Computed values

At the DFT (r2SCAN) level, HfCo$_6$Sn [P4/mmm, #123] (remark: doubtful) shows a volume of the unit cell (Z = 1) of 105.1 Å³ and a volume per atom of 13.13 Å³.
According to r²SCAN+rVV10, H6MnNaSr2 [Fm-3m] has a volume of the unit cell (40 atoms) of 447.2 Å³.
According to DFT (r2SCAN), TiAuAl [I4mm, #107] has a volume of the unit cell of 96.98 Å³ and a number of atoms in the cell of 6.
At the rVV10 level, InSbTe$_3$ [Cm, #8] shows a volume of the unit cell (Z = 2) of 336.8 Å³.